{"compound": "Ba2MgTe3", "space_group": "Pnma", "method": "a photodiode's simulation (drift-diffusion, with HSE06's gap and AMSET on r2SCAN's bands)", "bandwidth (BW) as a photodiode [GHz]": 1.72, "bandwidth × quantum efficiency [GHz]": 1.72, "saturation current density J_sat [A/cm²]": 120.4, "QE at 248 nm [%]": 100}
{"compound": "BaGe2O5", "space_group": "Cmce", "method": "a photodiode's simulation (drift-diffusion, with HSE06's gap and AMSET on r2SCAN's bands)", "bandwidth (BW) as a photodiode [GHz]": 4.61, "bandwidth × quantum efficiency [GHz]": 4.61, "saturation current density J_sat [A/cm²]": 449.7, "QE at 193 nm [%]": 100}
{"compound": "Sr4CaO5", "space_group": "R-3m", "system": "wavelength: 248, thickness: 2000, diameter: 50, bias: 3, gap: HSE06, bands: semilocal", "method": "a photodiode's simulation (drift-diffusion, with HSE06's gap and AMSET on r2SCAN's bands)", "bandwidth (BW) as a photodiode [GHz]": 3.13, "QE at 248 nm [%]": 100, "bandwidth × quantum efficiency [GHz]": 3.13, "saturation current density J_sat [A/cm²]": 483.2}